compound & symmetry & method & result \\
\hline
NbW2Mo & Fm-3m & DFT-PBEsol & volume of the conventional unit cell 255.2 Å³; number of formula units Z 4; volume per atom 15.95 Å³ \\
zirconia & Pbca, no. 61 & PET-OMat-S (machine-learned potential) & conventional cell volume (Z = 8) 326.2 Å³; volume per atom 13.59 Å³ \\
LuY2O2Se2Br & I4mm & DFT-r2SCAN & unit cell volume (Z = 2) 338.9 Å³ \\
zinc-blende CdSe & F-43m & DFT-PBEsol & cell volume (8 atoms) 224.3 Å³ \\
aluminum vanadate & F$\bar{4}$3m, no. 216 & DFT-PBEsol & volume of the conventional unit cell 506.4 Å³; number of atoms in the cell 24; volume per atom 21.10 Å³ \\
Cr$_{2}$MoO$_{9}$ & Cmmm, no. 65 & PET-OMAD-S (machine-learned potential) & unit cell volume (24 atoms) 318.8 Å³; volume per atom 13.28 Å³ \\
BaAgCl$_{6}$ & R$\bar{3}$m, no. 166 & DFT-r2SCAN & volume of the unit cell (hexagonal axes) 628.6 Å³; number of atoms in the cell 24 \\
Nb2Au3 & I4/mmm & r2SCAN-L & cell volume 177.3 Å³; number of atoms in the cell 10 \\
K4NiAs2 & R-3m & r2SCAN+rVV10 & volume of the conventional unit cell (hexagonal axes, Z = 3) 720.5 Å³; volume per atom 34.31 Å³ \\
Sr2MgHg3 & Cm & DFT (LDA) & volume of the unit cell 303.1 Å³; number of formula units Z 2 \\
Zr$_{2}$MoSiC$_{4}$ & P3m1, no. 156 & DFT-r2SCAN & unit cell volume 112.0 Å³; number of atoms in the cell 8; volume per atom 14.01 Å³ \\
1T-hafnium disulfide & - & PBE+D3(BJ) & unit cell volume 64.94 Å³; number of formula units Z 1 \\
HfV$_{2}$N & P4/nmm, no. 129 & DFT-r2SCAN & volume of the unit cell (Z = 2) 101.9 Å³ \\
α-beryllium bromide & - & OFR2 & volume of the unit cell 320.6 Å³; number of formula units Z 4 \\
CrRuIrGa & R3m, no. 160 & PET-OMat-S (machine-learned potential) & unit cell volume (hexagonal axes, 12 atoms) 165.5 Å³; volume per atom 13.80 Å³ \\
ZnCrF6 & R-3 & DFT-r2SCAN & unit cell volume (hexagonal axes) 286.5 Å³; number of atoms in the cell 24 \\